First-principles data

Q: What does r2SCAN+rVV10 give for TaSb₃S₈ in R3̄m?
A: The magnitude of e²qQ/h at the Sb site is 42.6 MHz and the position of the highest-frequency peak in the antimony NQR spectrum is 12.3 MHz.

Task: estimate the r2SCAN+rVV10 result for LaBiSb in Cmcm.
Answer: magnitude of e²qQ/h at the Bi site 913 MHz, position of the highest-frequency peak in the bismuth NQR spectrum 147 MHz, principal component of the electric field gradient at the antimony site -34.0 ×10²¹ V/m², Sb-site field-gradient asymmetry parameter 0.03, magnitude of e²qQ/h at the Sb site 446 MHz and position of the highest-frequency peak in the antimony NQR spectrum 134 MHz

Q: What does r2SCAN+rVV10 give for Rb₂HfSeS₂ in Cmcm?
A: The magnitude of e²qQ/h at the Hf site is 1152 MHz, the position of the highest-frequency peak in the hafnium NQR spectrum is 242 MHz, the principal component of the electric field gradient at the selenium site is -3.00 ×10²¹ V/m², the Se-site field-gradient asymmetry parameter is 0.04, the principal component of the electric field gradient at the sulfur site is 0.22 ×10²¹ V/m² and the S-site field-gradient asymmetry parameter is 0.51.

Task: estimate the r2SCAN+rVV10 result for HgReO₄Cl in C2/m.
Answer: magnitude of e²qQ/h at the Cl site 46.8 MHz and position of the highest-frequency peak in the chlorine NQR spectrum 23.5 MHz

Task: estimate the DFT-r2SCAN result for SrPtZnGa in R3m.
Answer: magnitude of e²qQ/h at the Zn site 25.2 MHz, position of the highest-frequency peak in the zinc NQR spectrum 7.56 MHz, principal component of the electric field gradient at the gallium site 14.0 ×10²¹ V/m², Ga-site field-gradient asymmetry parameter 0.00, magnitude of e²qQ/h at the Ga site 57.9 MHz and position of the highest-frequency peak in the gallium NQR spectrum 29.0 MHz

Task: estimate the DFT-r2SCAN result for MgMnRhCu in I4̄m2.
Answer: magnitude of e²qQ/h at the Cu site 13.6 MHz and position of the highest-frequency peak in the copper NQR spectrum 6.78 MHz

Task: estimate the r2SCAN+U result for BaNiF5 in Immm.
Answer: magnitude of e²qQ/h at the Ni site 17.6 MHz and position of the highest-frequency peak in the nickel NQR spectrum 8.82 MHz

Q: What does DFT-r2SCAN give for CaCuSi₃ in I4mm?
A: The magnitude of e²qQ/h at the Cu site is 10.3 MHz and the position of the highest-frequency peak in the copper NQR spectrum is 5.14 MHz.